DFT results

Within r²SCAN, fluornatrocoulsellite (Na3CaMg3AlF14) (at 300 kelvin) is found to have a frequency at 50% cumulative lattice thermal conductivity of 80 cm⁻¹ and a frequency at 90% cumulative lattice thermal conductivity of 396 cm⁻¹. manganese metasilicate (MnSiO3) (Pbcn) (at 300 kelvin) was studied in r2SCAN+U, where its frequency at 50% cumulative lattice thermal conductivity equals 125 cm⁻¹ and its frequency at 90% cumulative lattice thermal conductivity equals 487 cm⁻¹. Within r²SCAN, Au1 S2 Sc1 (R-3m) (at 600 kelvin) is found to have a frequency at 50% cumulative lattice thermal conductivity of 45 cm⁻¹ and a frequency at 90% cumulative lattice thermal conductivity of 181 cm⁻¹. Within r²SCAN, As1 O3 Y1 (R3m) (at 600 kelvin) is found to have a frequency at 50% cumulative lattice thermal conductivity of 47 cm⁻¹ and a frequency at 90% cumulative lattice thermal conductivity of 112 cm⁻¹. B1 Fe2 O12 P3 (P6_3/m) (at 600 kelvin) was studied in r2SCAN+U, where its frequency at 50% cumulative lattice thermal conductivity equals 62 cm⁻¹ and its frequency at 90% cumulative lattice thermal conductivity equals 190 cm⁻¹. Mn1 Pt1 S4 (C2/m) (at 300 kelvin) was studied in r2SCAN+rVV10, where its frequency at 50% cumulative lattice thermal conductivity equals 81 cm⁻¹ and its frequency at 90% cumulative lattice thermal conductivity equals 139 cm⁻¹. Within r²SCAN, Ag1 Cu1 In2 S4 (I-4) (at 300 kelvin) is found to have a frequency at 50% cumulative lattice thermal conductivity of 26 cm⁻¹ and a frequency at 90% cumulative lattice thermal conductivity of 75 cm⁻¹. Within r²SCAN, defect chalcopyrite cadmium thiogallate (I-4) (at 300 kelvin) is found to have a frequency at 50% cumulative lattice thermal conductivity of 38 cm⁻¹ and a frequency at 90% cumulative lattice thermal conductivity of 67 cm⁻¹.